Computed values

compound & space group & case & theory & result \\
\hline
I1 Pr3 S8 Si2 & C2/c, No. 15 & - & r²SCAN & rms displacement at 298 K (S, a) 0.100 Å; rms displacement at 298 K (S, b) 0.101 Å; rms displacement at 298 K (S, c) 0.101 Å; rms displacement at 298 K (I, a) 0.109 Å; rms displacement at 298 K (I, b) 0.103 Å; rms displacement at 298 K (I, c) 0.192 Å \\
Fm-3m CaF2(111) on Fm-3m NaCl(100) & - & - & r²SCAN+rVV10 & work of separation 0.247 J/m²; shortest distance across 2.46 Å; interface dipole -0.316 eV \\
Pd2 Pt6 Si1 & Immm, No. 71 & ε_[010] = -1.5%, uniaxial & vdW-DF-cx & density of states within about 0.2 eV of the Fermi level 1.043 states/eV per atom \\
FeSi-type RuGe & - & (111) surface, outermost layer 3 Ru, subsurface 3 Ge & r²SCAN & work function 4.62 eV \\